Computed values

At the r2SCAN meta-GGA level, LiGdCuTe₄ (P4/nmm, No. 129) (remark: the magnetic order is undecided) shows a total magnetic moment per formula unit of 6.96 μ_B.
At the PBEsol+SOC level, MoN₂F₄ (P-1, No. 2) (remark: other calculations of this phase find no net moment) shows a total magnetic moment of 1.99 μB per formula unit.
According to r2SCAN meta-GGA, HfRuP (P-62m, No. 189) has a magnetic moment per formula unit of 0.00 μB.
According to LAK, PdFe3 (Cmmm) (remark: another spin order may be lower) has a magnetic moment of 8.96 μB/formula unit.
According to r2SCAN+rVV10, Eu₂GaO₄ (I4/mmm, No. 139) (remark: the magnetic order is undecided) has a total magnetic moment of 13.00 μB per formula unit.
According to rVV10+SOC, C₃₂H₂₂CuN₈O₄S₄ (P1, No. 1) has a total magnetic moment per formula unit of 1.00 μ_B.
At the HSEsol level, MgTa₂N₄ (Fd-3m, No. 227) shows a total magnetic moment per formula unit of 0.00 μ_B.
At the DFT (PBE) level, Pt4CoAl3 (P3m1) (remark: another spin order may be lower) shows a total magnetic moment of 1.27 μB per formula unit.
According to r2SCAN meta-GGA, FePt₆Cu (P4/mmm, No. 123) has a net magnetic moment of 4.57 μB per formula unit.
According to r2SCAN meta-GGA, LaCuAl₃ (I4mm, No. 107) has a net moment per formula unit of 0.00 μB.
At the DFT (PBE) level, Y2MgGe2 (P4/mbm) shows a total magnetic moment of 0.00 μB per formula unit.
At the r2SCAN meta-GGA level, garnet-type Ca₃In₂Si₃O₁₂ shows a total magnetic moment of 0.00 μB/formula unit.
According to r2SCAN meta-GGA, NaZn₂AlS₄ (I-42m, No. 121) has a total spin moment of 0.00 μB/formula unit.
At the r2SCAN meta-GGA level, Y₁₆AlSi₁₁ (P-4, No. 81) shows a net moment per formula unit of 0.00 μB.
According to r2SCAN meta-GGA, RbNa₂ZrF₈ (P2/m, No. 10) has a total spin moment per formula unit of 0.00 μB.
According to r2SCAN meta-GGA, CsScW₂O₈ (P-3m1, No. 164) has a net magnetic moment of 0.00 μB/formula unit.